DFT results

With r2SCAN+U+rVV10, we obtain for CsCo2AsBr8 in R-3 an energy offset ΔE to the next same-spin valence band of 0.00 eV.
With r2SCAN+U, we obtain for magnesium nickel fluoride (MgNi2F6) in P-31m, No. 162 an energy offset ΔE to the next same-spin valence band of 0.00 eV.
Calculations on FeVAsO6 in P42nm with r2SCAN+U yield an energy offset ΔE to the next same-spin valence band of 0.00 eV.
With r2SCAN+U, we obtain for CoAuF5 in C2/c an energy offset ΔE to the next same-spin valence band of 0.18 eV.
Calculations on cesium nickel palladium fluoride (Cs2NiPd3F12) in C2/m, No. 12 with r2SCAN+U yield an energy offset ΔE to the next same-spin valence band of 0.02 eV.
With r2SCAN+U, we obtain for lithium iron oxide (Li6Fe2O7) in P-1, No. 2 an energy offset ΔE to the next same-spin valence band of 0.00 eV.
Calculations on Tl2NpGeSe4 in P2/m with r2SCAN+rVV10 yield an energy offset ΔE to the next same-spin valence band of 0.29 eV.
With r2SCAN, we obtain for Cu4(PO4)3 in P-1, No. 2 an energy offset ΔE to the next same-spin valence band of 0.00 eV.
With r2SCAN+U, we obtain for MgV2O4 in Pbcm an energy offset ΔE to the next same-spin valence band of 0.00 eV.
With r2SCAN+U, we obtain for sodium lithium uranium fluoride (NaLiUF6) in P42nm, No. 102 an energy offset ΔE to the next same-spin valence band of 0.00 eV.
Calculations on ErCmS3 in Cmcm, No. 63 with r2SCAN yield an energy offset ΔE to the next same-spin valence band of 0.28 eV.
With r2SCAN+rVV10, we obtain for thallium manganese zirconium telluride (Tl2MnZr2Te6) in C2/m, No. 12 an energy offset ΔE to the next same-spin valence band of 0.08 eV.
Calculations on potassium scandium plutonium telluride (K4ScPu3Te8) in R-3m, No. 166 with r2SCAN+rVV10 yield an energy offset ΔE to the next same-spin valence band of 0.00 eV and an absolute VBM↑–VBM↓ separation of 0.47 eV.
Calculations on MgMn2(PO4)2 in C2/c, No. 15 with r2SCAN+U yield an energy offset ΔE to the next same-spin valence band of 0.00 eV.
With r2SCAN+U, we obtain for Ni2GaO2(BO3) in Pbam, No. 55 an energy offset ΔE to the next same-spin valence band of 0.16 eV.
Calculations on Eu2SiO4 in Pnma with r2SCAN yield an energy offset ΔE to the next same-spin valence band of 0.00 eV.
With r2SCAN+U, we obtain for francium uranium fluoride (Fr3UF7) in Cm, No. 8 an energy offset ΔE to the next same-spin valence band of 0.09 eV.
With r2SCAN, we obtain for calcium magnesium plutonium nitride (Ca2Mg2PuN4) in C2/m, No. 12 an energy offset ΔE to the next same-spin valence band of 0.01 eV.
Calculations on NiSnO3 in R3c with r2SCAN+U yield an energy offset ΔE to the next same-spin valence band of 0.00 eV.
Calculations on sodium copper rhodium fluoride (NaCuRhF6) in P42nm, No. 102 with r2SCAN yield an energy offset ΔE to the next same-spin valence band of 0.00 eV.
With r2SCAN+U+rVV10, we obtain for Rb2VI4Cl2 in C2/m, No. 12 an energy offset ΔE to the next same-spin valence band of 0.24 eV.
Calculations on Tl2MnBr3Cl in Immm, No. 71 with r2SCAN+U+rVV10 yield an energy offset ΔE to the next same-spin valence band of 0.14 eV.
Calculations on cesium cerium uranium sulfide (Cs3CeU2S6) in C2/m, No. 12 with r2SCAN+rVV10 yield an energy offset ΔE to the next same-spin valence band of 0.00 eV.
With r2SCAN+U+rVV10, we obtain for (NH4)2MnCl6 in I4/m, No. 87 an energy offset ΔE to the next same-spin valence band of 0.00 eV.